Calculated properties

* tetragonal Sr5Pb3 (space group I4/mcm): DFT-r2SCAN unit cell volume (32 atoms) 1252 Å³
* Mg4IrGa (space group I4/mcm): DFT-r2SCAN unit cell volume 461.5 Å³, number of formula units Z 4, volume per atom 19.23 Å³
* triclinic CaMgZn2Se4 (space group P1): DFT-r2SCAN cell volume V (Z = 2) 429.1 Å³, volume per atom 26.82 Å³
* delafossite CuInO2 (space group R-3m): DFT-r2SCAN conventional cell volume (hexagonal axes, 12 atoms) 164.0 Å³, volume per atom 13.67 Å³
* Ca2C3 (space group C2/m): DFT-r2SCAN volume of the unit cell (Z = 2) 145.7 Å³
* orthorhombic EuAg2Si2 (space group Fmmm): MACE-MPA-0 (machine-learned potential) unit cell volume (20 atoms) 397.5 Å³
* hexagonal Mn2SbPb (space group P-6m2): DFT-PBE unit cell volume 85.19 Å³, number of formula units Z 1
* ScZr3N5 (space group P-1): DFT-r2SCAN unit-cell volume (72 atoms) 959.0 Å³, volume per atom 13.32 Å³
* monoclinic Ge3Sn3N8 (space group Pm): PBEsol+D3 unit cell volume (14 atoms) 201.3 Å³
* orthorhombic FeAsS (space group Pmn21): DFT-r2SCAN volume of the conventional unit cell (6 atoms) 88.08 Å³
* InAl5 (space group C2/m): DFT-r2SCAN conventional cell volume 212.2 Å³, number of atoms in the cell 12, volume per atom 17.68 Å³
* triclinic PaCCl3 (space group P-1): r²SCAN+rVV10 unit cell volume 256.7 Å³, number of formula units Z 2, volume per atom 25.67 Å³
* orthorhombic EuBi2Ta2O9 (space group Aea2): PBE+U unit cell volume 804.7 Å³, number of formula units Z 4
* trigonal PtSnWSe6 (space group P3m1): rev-vdW-DF2 conventional cell volume 205.9 Å³, number of atoms in the cell 9, volume per atom 22.87 Å³
* Ga2O3 (space group Cc): DFT-r2SCAN volume of the unit cell 279.2 Å³, number of atoms in the cell 20
* cubic WZn6 (space group Fm-3m): DFT-r2SCAN unit cell volume (Z = 4) 442.2 Å³